| Compound | Symmetry | observed | Functional | Theoretical energy band gap [eV] |
|---|---|---|---|---|
| orthorhombic SnCdPb2Te4 | Cmmm | - | rSCAN | 0.00 |
| cuprite-type silver oxide | - | band gap 1.2 eV (300 K) | GW (G0W0 from HSE06) | 1.78 |